Computed values

| Formula | Symmetry | Case | Functional | Remark | Result | experimental value |
|---|---|---|---|---|---|---|
| gallium aluminum arsenide Ga₂AlAs₃ | Cm | sulfur-on-arsenic substitution (site 5 of 6), x_S = 8.33% | DFT (PBE) | doubtful | net spin moment of the cell 0.002 μB; largest spin moment on one atom 0.000 μB | - |
| yttrium gallium nitride YGaN₂ | I4̄2d | - | DFT (PBEsol) | - | theoretical smallest direct gap 2.468 eV | - |
| CsCl-type CaPd | Pm-3m | - | DFT (PBE) | - | volume 22 Å³ per atom | - |
| lithium beryllium oxide Li₆BeO₄ | P6₃mc | - | DFT (r2SCAN) | - | density 2.28 g/cm³; energy above competing phases 15 meV/atom; cohesive energy 4.39 eV/atom | - |
| tantalum vanadium molybdenum carbide TaVMoC₂ | R3m | - | AM05 | - | formation energy -0.4 eV per atom | - |
| Li₇N₂F | R3̄m | - | hybrid DFT (HSE06) | - | formation energy -0.9 eV per atom | - |
| Ga2AlP3 | R3 | - | MS2 | - | theoretical smallest direct gap 1.988 eV | - |
| Si2BON3 | P-62c | - | AFQMC on cohesion (against r2SCAN) | - | correction by AFQMC to the cohesive energy 0.00 eV per atom | - |
| hcp magnesium metal | P6₃/mmc | biaxially strained by +1.5% in the (101̄0) plane | DFT (PBEsol) | - | lowest optical phonon at the zone centre (negative if imaginary) 117.5 cm⁻¹; electron-phonon coupling constant λ 0.249; electrons' mean free path at 300 K 25.78 nm | unstrained Mg (P63/mmc): electron–phonon coupling constant = 0.28 (point-contact (transport-like) lambda, free-electron model, point-contact spectroscopy) |
| NbBiCl | P3m1 | sheet, 1 layer | rev-vdW-DF2 | - | cleavage energy 0.3 J/m² | - |
| Mo | Im-3m | - | vdW-DF-C09 | - | density of states within about 0.2 eV of the Fermi level 0.627 states/eV per atom; mean Fermi velocity 7.969 10⁵ m/s | - |
| rock salt NaCl | - | +1.5% biaxial strain parallel to (001), zero out-of-plane strain | DFT (r2SCAN) | - | lowest optical phonon at the zone centre (negative if imaginary) 161.3 cm⁻¹ | - |
| NaOH·2H₂O | Cm | - | r2SCAN+rVV10 | - | density 1.52 g/cm³; energy above competing phases 27 meV/atom; cohesive energy 3.57 eV/atom | - |
| O3-NaScO₂ | - | biaxially strained by +1% in the (0001) plane | DFT (r2SCAN) | - | mean electron effective mass 1.20 electron masses | - |
| thorium aluminum hydride ThAlH | Cmcm | wavelength: 633, thickness: 10 | r2SCAN+rVV10 | - | chroma C* 4; share of sunlight that a flat surface absorbs 40 %; transmittance of daylight through a film 10 nm thick 19 %; width of the hyperbolic range of photon energy 0.00 eV; contrast of the reflectance between polarisations at 633 nm 5 points | - |
| CaC2 | I4/mmm | +0.8% biaxial strain in the (100) plane | optB88-vdW | - | energy relative to the unstrained cell 1.065 meV/atom; mean in-plane stress, positive in tension 1.385 GPa | - |